Calculated properties

At the band alignment in G0W0 (on r2SCAN's bands) level, the (211) surface of pyrochlore lanthanum hafnate shows an IP (G0W0, most stable surface) of 6.85 eV and a surface G0W0 electron affinity of 0.37 eV.